formula  symmetry  theory  result
Mo6Os7Ir2N3  Cm  r²SCAN  conventional cell volume 466.2 Å³; number of formula units Z 2
monoclinic Ba5Zr5Ge2S19  C2/m, #12  r²SCAN+rVV10  conventional cell volume 3022 Å³; number of atoms in the cell 124
monoclinic hafnium titanium cobalt antimonide (HfTiCo2Sb2)  Pm, #6  r²SCAN  unit cell volume 420.2 Å³; number of formula units Z 4
trigonal SiGe  P-3m1, #164  Tersoff (force field)  unit cell volume 255.3 Å³; number of formula units Z 6
tetragonal indium bismuth antimonide (In2BiSb)  P4mm, #99  HSE06  cell volume (Z = 1) 119.2 Å³; volume per atom 29.80 Å³
A15 Ti3Pd  -  vdW-DF-cx  volume of the conventional unit cell (8 atoms) 125.7 Å³
huntite-type terbium aluminum borate  -  PBE  volume of the conventional unit cell (hexagonal axes, 60 atoms) 556.8 Å³
MoWO5  Pm  MACE-MPA-0 (machine-learned potential)  unit cell volume (7 atoms) 100.2 Å³; volume per atom 14.32 Å³